Lu2O3 (space group Ia-3) by an estimate of Ce³⁺'s light (r2SCAN+U ΔSCF and a learned potential's force constants, scaled to measurement) → estimated energy of Ce³⁺'s 5d-4f emission 2.07 eV
ScGaO3 (space group C2/c, No. 15) by r2SCAN → electrons per atom (filled shells, Sc 3d) 1.1, band centre from the valence band top (filled shells, Sc 3d) -2.66 eV, electrons per atom (filled shells, Ga 4s) 0.5, band centre from the valence band top (filled shells, Ga 4s) -5.51 eV, electrons per atom (filled shells, Ga 4p) 0.7, band centre from the valence band top (filled shells, Ga 4p) -3.36 eV
AgCu2NbSe4 (space group P-42m), interstitial H, in the growth that favours it most by r2SCAN+rVV10 with HSE06 band edges → formation energy with Fermi level in mid gap 2.08 eV
Tb(SO4)F·H2O (space group P2_1/c, No. 14) by r2SCAN → highest phonon frequency 3713 cm-1, highest longitudinal phonon frequency at gamma 3713 cm-1, mean phonon frequency 695 cm-1, Debye temperature of the mean phonon frequency 1334 K, widest phonon gap 1969 cm-1, zero point energy 129.3 meV/atom
Eu3Ti2O5 (space group Immm, No. 71) by r2SCAN+U → site moments (Ti) 0.28 μB
KNaPbF6 (space group P-31c, No. 163) by r2SCAN → mean Bader charge (K) 0.92 e, mean Bader charge (Na) 0.91 e, mean Bader charge (Pb) 2.49 e, mean Bader charge (F) -0.72 e
Zr3GeN (space group Cmcm, No. 63) by r2SCAN → work of adhesion to Mg(0001) by r2SCAN 1.53 J/m²
TiWSi (space group Pnma, No. 62) by r2SCAN → shear modulus 116 GPa, Young's modulus 293 GPa, Poisson ratio 0.26, density 9.48 g/cm³, hydrostatic bulk modulus 207 GPa, universal anisotropy index 0.48
SrNiGeZn2 (space group Cmcm, No. 63) by r2SCAN → lowest optical phonon at the zone centre (negative if imaginary) 40.87 cm⁻¹
2H-Si, substitutional boron impurity (BSi), under the most favorable growth conditions for the defect by r2SCAN with HSE06 band edges → formation energy with Fermi level in mid gap 0.64 eV
Ti2NbS6 (space group C2/m, No. 12) by r2SCAN+rVV10 → interband ε2 (3 eV) 3.0, interband ε2 (5 eV) 10
CaIr2Ge2 (space group I4/mmm, No. 139), (101) face, top layer Ge, then Ir by r2SCAN → tensile surface stress averaged over directions -0.7 N/m